## intermetallic Fe3Co2Ni (No. 65)
EAM (force field) results
remark: doubtful: it relaxed to a cell whose proportions differ from the given one's by over 8%
unit-cell volume (Z = 2): 137.1 Å³